Calculated properties

According to DFT (PBEsol), monoclinic Y4CdSe7 [No. 8] has a ⟨d⟩ from the Cd site to its 6 NNs of 2.808 Å.